DFT results

Crystal  Symmetry  Functional  Result
ScIrCoSn  F-43m, cubic  PET-OMat-S (machine-learned potential)  unit cell volume (16 atoms) 259.7 Å³; volume per atom 16.23 Å³
Sn4SbTe3  R-3m, rhombohedral  r2SCAN+rVV10  unit cell volume (hexagonal axes) 734.2 Å³; number of formula units Z 3
CaAg2GaGe  I4mm, tetragonal  HSE06  unit cell volume 208.3 Å³; number of atoms in the cell 10; volume per atom 20.83 Å³
AlGaSe5  I-4, tetragonal  LDA+SOC  unit cell volume (Z = 2) 321.5 Å³
HgCoGeS4  I-42m, tetragonal  r²SCAN  unit cell volume (Z = 4) 625.0 Å³
MgCd2Te3  Immm  MACE-MPA-0 (machine-learned potential)  unit cell volume (12 atoms) 340.8 Å³
Ti2CO  P-3m1, trigonal  LDA  unit cell volume 114.5 Å³; number of formula units Z 3
Y2CrTeO8  Cmmm, orthorhombic  r²SCAN  unit cell volume (Z = 2) 305.1 Å³
RhSi (rhodium silicide)  P2_1/c, monoclinic  PBE  unit cell volume 107.5 Å³; number of formula units Z 4; volume per atom 13.44 Å³
DyPaS4  P2/m, monoclinic  r2SCAN+rVV10  unit cell volume 159.7 Å³; number of formula units Z 1; volume per atom 26.62 Å³
Al4HfTiO10  Amm2, orthorhombic  SevenNet-l3i5 (machine-learned potential)  unit cell volume (32 atoms) 348.7 Å³
ZnCo3Fe8O16  P1, triclinic  r2SCAN+U  unit cell volume 297.6 Å³; number of atoms in the cell 28
Be4PoSe3  Pm  r2SCAN+rVV10  unit cell volume (16 atoms) 301.9 Å³
Co4Pt3Mn2  C2/m, monoclinic  PBEsol  unit cell volume 226.0 Å³; number of formula units Z 2
Lu3SbO7  Cmcm, orthorhombic  r2SCANh  unit cell volume (Z = 4) 552.2 Å³
Fe3O4 (iron(II,III) oxide)  Imma, orthorhombic  r2SCAN+U  unit cell volume (28 atoms) 300.7 Å³
Na3Cu2Fe2O8  Pm, monoclinic  r2SCAN+U  unit cell volume (Z = 1) 164.2 Å³; volume per atom 10.95 Å³
CoPt5  P-62m, hexagonal  HSE03  unit cell volume (Z = 1) 89.47 Å³
ZnGa2SiN4  Pna21  r²SCAN  unit cell volume (32 atoms) 345.3 Å³
SnSTe  P3m1  r2SCAN+D3(BJ)  unit cell volume (Z = 2) 164.3 Å³
Hf2C  P-3m1, trigonal  OFR2  unit cell volume 48.48 Å³; number of atoms in the cell 3; volume per atom 16.16 Å³
NbCu  P2/m, monoclinic  r²SCAN  unit cell volume (Z = 3) 88.74 Å³
MgZnSe2  R-3m  PBE  unit cell volume (hexagonal axes) 241.9 Å³; number of formula units Z 3; volume per atom 20.16 Å³
Ba3MgC4N8  R-3m, rhombohedral  PBEsol  unit cell volume (hexagonal axes, Z = 3) 822.9 Å³
PdPt2Ni3Ge2Si  Pm, monoclinic  PBE  unit cell volume 125.0 Å³; number of atoms in the cell 9
SrC2N2Te2  C2/c  r²SCAN  unit cell volume 675.0 Å³; number of formula units Z 4; volume per atom 24.11 Å³
Cd2SeTe  P3m1, trigonal  LDA  unit cell volume 122.0 Å³; number of formula units Z 1; volume per atom 30.50 Å³
ZrHf2PdSi4  Pm, monoclinic  PBEsol  unit cell volume (Z = 1) 132.2 Å³
Sr2HfPbO6  R3, rhombohedral  SevenNet-0 (machine-learned potential)  unit cell volume (hexagonal axes, Z = 3) 439.7 Å³
SrAuIn2Ge  I4mm  BEEF-vdW  unit cell volume 263.6 Å³; number of atoms in the cell 10
Ta2ZrSi3C6  P3m1, trigonal  r²SCAN  unit cell volume 151.0 Å³; number of atoms in the cell 12
CaPd3Al2  P6/mmm  LDA  unit cell volume (Z = 1) 102.0 Å³; volume per atom 17.00 Å³